Within r2SCAN+rVV10, RaBa2Br6 (space group P-62m) is found to have a net magnetic moment of 0.00 μB/formula unit. FeMn₂CoNi₈ intermetallic (space group #162) was studied in r²SCAN (remark: another spin order may be lower), where its total magnetic moment equals 17.38 μB/formula unit. AgC₂O₆Rh (space group #176) was studied in r2SCAN+D4, where its total spin moment equals 0.00 μB/formula unit. Within r2SCAN+D4, silicon dibromide (SiBr₂) (space group #148) is found to have a magnetic moment of 0.00 μB per formula unit.